We ran DFT-r2SCAN on Ga1 N2 Sn1 Ti4 (P-6m2) and found that its elastic constant C$_{11}$ is 287 GPa, its elastic constant C$_{12}$ is 94.7 GPa, its elastic constant C$_{13}$ is 108 GPa, its elastic constant C$_{33}$ is 292 GPa and its elastic constant C$_{44}$ is 113 GPa. When Sr2CdWO6 (P21/c) is calculated with DFT-r2SCAN, the elastic constant C$_{11}$ is 206 GPa, the elastic constant C$_{12}$ is 108 GPa, the elastic constant C$_{13}$ is 102 GPa, the elastic constant C$_{22}$ is 195 GPa, the elastic constant C$_{23}$ is 99.0 GPa and the elastic constant C$_{33}$ is 212 GPa. When F1 H1 Hg1 O1 (P2$_1$2$_1$2$_1$) is calculated with DFT-r2SCAN, the elastic constant C$_{44}$ is 6.2 GPa, the elastic constant C$_{55}$ is 13.3 GPa and the elastic constant C$_{66}$ is 15.1 GPa. When Al4 Au1 La1 (Cmcm) is calculated with DFT-r2SCAN, the elastic constant C$_{11}$ is 165 GPa, the elastic constant C$_{12}$ is 39.8 GPa, the elastic constant C$_{13}$ is 64.1 GPa, the elastic constant C$_{22}$ is 186 GPa, the elastic constant C$_{23}$ is 42.5 GPa and the elastic constant C$_{33}$ is 138 GPa.